Computed values

indium arsenate [I41/amd]; MACE-MPA-0+D3(BJ) (machine-learned potential); unit cell volume (Z = 4): 299.1 Å³
rhombohedral BaTiO3 [R3m]; PBEsol+U (remark: doubtful: this method may have relaxed the cell to another structure than the given one); unit cell volume (hexagonal axes): 191.4 Å³; number of atoms in the cell: 15
zirconium ditelluride [R-3m]; HSE06+D3(BJ); unit cell volume (hexagonal axes): 261.4 Å³; number of atoms in the cell: 9
CoBr2 [P-3m1]; revPBE (remark: it relaxed far from the starting structure); unit cell volume (3 atoms): 106.9 Å³